Calculated properties

Ba$_3$Te$_2$Se (P$\bar{3}$m1, no. 164) | r2SCAN+rVV10 and r2SCAN | electron Frohlich coupling: 1.84 | electron polaron binding: 35 meV | electron polaron mass: 0.57 m_e | hole Frohlich coupling: 2.20 | hole polaron binding: 43 meV | hole polaron mass: 1.0 m_e
ZnInON (Pmc21) | r2SCAN | electron Frohlich coupling: 0.304 | electron polaron binding: 18 meV | electron polaron mass: 0.091 m_e | hole Frohlich coupling: 1.69 | hole polaron binding: 104 meV | hole polaron mass: 2.9 m_e
BaCaMgSbP (Cmc2$_1$, no. 36) | r2SCAN+rVV10 and r2SCAN | electron Frohlich coupling: 0.888 | electron polaron binding: 23 meV | electron polaron mass: 0.42 m_e | hole Frohlich coupling: 1.15 | hole polaron binding: 29 meV | hole polaron mass: 0.74 m_e